First-principles data

## W4RuRhAl6 [P-3m1]
PET-OMat-S (machine-learned potential) results
enthalpy of formation: -0.3 eV per atom

## RhSbSe4 [C2/m]
r2SCAN+rVV10 results
vibrational contribution to the free energy at 50 K: 30 meV/atom
vibrational contribution to the free energy at 100 K: 26 meV/atom
vibrational contribution to the free energy at 200 K: 7 meV/atom
vibrational contribution to the free energy at 298 K: -23 meV/atom
vibrational contribution to the free energy at 600 K: -159 meV/atom
vibrational contribution to the free energy at 1000 K: -398 meV/atom

## Ag3Br2F [Cmc21]
r2SCAN results
EFG Vzz (Br): -7.24 ×10²¹ V/m²
quadrupole asymmetry parameter for bromine: 0.95
size of the Br NMR quadrupolar coupling CQ: 54.1 MHz
highest nuclear quadrupole resonance frequency of bromine: 30.8 MHz
EFG Vzz (F): -1.59 ×10²¹ V/m²
quadrupole asymmetry parameter for fluorine: 0.13

## Pd8Bi [I4/mmm]
r2SCAN results
imaginary part of the interband dielectric function at 3 eV: 10
imaginary part of the interband dielectric function at 5 eV: 5.2

## NiRu2Ir3 [C2/m]
r2SCAN results
number of 3d electrons per nickel atom in filled states: 8.8
EF-referenced center of mass of the occupied Ni 3d partial DOS: -2.09 eV
number of 4d electrons per ruthenium atom in filled states: 7.2
EF-referenced center of mass of the occupied Ru 4d partial DOS: -3.25 eV
number of 5d electrons per iridium atom in filled states: 7.8
EF-referenced center of mass of the occupied Ir 5d partial DOS: -3.95 eV

## InGaZnO4 [R3m], -1.5% biaxial strain in the (11-20) plane
r2SCAN results
remark: doubtful
harmonic mean of the directional hole effective masses: 1.263 m_0

## Ni2CuIn2 [P3m1]
MACE-MPA-0 (machine-learned potential) results
remark: without LO-TO splitting
maximum zone-center phonon frequency (no LO-TO splitting): 228 cm^-1

## C6H18O6OsP3S6 [C2/c]
r2SCAN+rVV10 results
energy above the convex hull: 163 meV/atom
cohesive energy per atom: 4.08 eV per atom
D_calc: 2.32 g cm⁻³
formation enthalpy with spin-orbit coupling: -0.507 eV per atom

## Cu4ZnIn [F-43m]
r2SCAN results
reflectivity at 450 nm: 67 %
reflectivity at 550 nm: 63 %
reflectivity at 633 nm: 70 %
reflectivity at 650 nm: 71 %

## ordered SnTe0.25S0.75 [R3]
r2SCAN+rVV10 results
D_calc: 5.06 g cm⁻³
energy relative to competing phases: 72 meV/atom
cohesive energy per atom: 3.59 eV per atom

## Ba6RhP2I3 [C2/m]
r2SCAN+rVV10 results
calculated energy band gap: 1.8 eV

## Rb2AlBr5 [I4mm]
r2SCAN+rVV10 results
energy above the convex hull: 42 meV/atom
cohesive energy per atom: 3.25 eV per atom
D_calc: 3.54 g cm⁻³

## Ba2Au15In2 [R-3m]
r2SCAN results
ρ × λ (worst axis): 23.4 ×10⁻¹⁶ Ω m²

## β-Mn-type Mo3Al2C
PBEsol results
enthalpy of formation: -0.2 eV per atom

## BaGaSbO5 [C2/c]
r2SCAN results
frequency of the most intense IR-active phonon: 627 cm^-1
IR intensity of the most intense mode: 703 km/mol
ΣI_IR: 5652 km/mol
highest LO frequency of the IR-active modes: 815 cm^-1

## Cd4TeSe3 [Pmm2], electrons
r2SCAN + SOC results
peak thermoelectric power factor per relaxation time at room temperature: 1.2 ×10¹⁰ W/(m K² s)
peak thermoelectric power factor per relaxation time at 600 K: 3.2 ×10¹⁰ W/(m K² s)
peak thermoelectric power factor per relaxation time at 900 K: 5.9 ×10¹⁰ W/(m K² s)

## Cd2TiO4 [Fd-3m]
r2SCAN + SOC results
valence-band ΔSO: 0.014 eV
spin-orbit-induced spin splitting in the valence band: 0.00 meV
spin-splitting parameter α of the valence band: 0.00 eV Å
spin-orbit-induced spin splitting in the conduction band: 0.00 meV
conduction band spin splitting parameter αc: 0.00 eV Å

## Zr3MnRuAlO [F-43m]
r2SCAN results
D_calc: 7.09 g cm⁻³
energy relative to competing phases: 23 meV/atom
cohesive energy per atom: 5.92 eV per atom
DOS at the Fermi level: 0.56 per eV per atom

## W0.5Mo0.5Se2/antimonene bilayer
r2SCAN+rVV10 results
Eb: 13.9 meV Å⁻²
interlayer spacing: 3.69 Å
interface dipole: 0.0195 eV

## rock-salt LiCl
r2SCAN results
vibrational contribution to the free energy at 50 K: 36 meV/atom
vibrational contribution to the free energy at 100 K: 34 meV/atom
vibrational contribution to the free energy at 200 K: 19 meV/atom
vibrational contribution to the free energy at 298 K: -7 meV/atom
vibrational contribution to the free energy at 600 K: -127 meV/atom
vibrational contribution to the free energy at 1000 K: -345 meV/atom

## BeZnGe2As4 [I-4]
r2SCAN results
remark: without LO-TO splitting
maximum zone-center phonon frequency (no LO-TO splitting): 508 cm^-1

## C13H11N [Pc]
r2SCAN+rVV10 results
hole effective mass at 18° from [10−1]: 1.1 m_0
hole effective mass at 18° from [101]: 3.0 m_0
b-axis hole mass mh,b: 3.1 m_0

## Ti4MnCo3 [P4/mmm]
r2SCAN results
compression modulus: 168 GPa

## K2CdMnBr6 [P21/c]
r2SCAN+U+rVV10 results
EFG Vzz (K): -0.60 ×10²¹ V/m²
quadrupole asymmetry parameter for potassium: 0.26
size of the K NMR quadrupolar coupling CQ: 0.877 MHz
highest nuclear quadrupole resonance frequency of potassium: 0.443 MHz
EFG Vzz (Cd): 1.24 ×10²¹ V/m²
quadrupole asymmetry parameter for cadmium: 0.31